Calculated properties

CsTl(NO3)2 (space group P-6m2); r2SCAN meta-GGA; unit cell volume 181.6 Å³; number of atoms in the cell 10
TiO2 (space group Fd-3m); DFT (PBE); unit cell volume (Z = 8) 588.6 Å³
In2GaAlSe4 (space group I-4); HSE06 hybrid DFT; unit cell volume 451.2 Å³; number of formula units Z 2; volume per atom 28.20 Å³
MoRu5Al4 (space group P4/mmm); revTPSS; conventional cell volume 135.0 Å³; number of atoms in the cell 10
ordered Sr0.5Ca0.5Te (space group P63/mmc); r2SCAN+rVV10; unit-cell volume (8 atoms) 276.5 Å³; volume per atom 34.56 Å³
dioxovanadium(V) chloride (space group Pnma); r2SCAN+rVV10; unit cell volume (Z = 4) 264.8 Å³
PbSiCSn (space group P3m1); rev-vdW-DF2; conventional cell volume 258.6 Å³; number of formula units Z 3
CaMg3Se4 (space group Cm); r2SCAN meta-GGA; cell volume V 454.0 Å³; number of atoms in the cell 16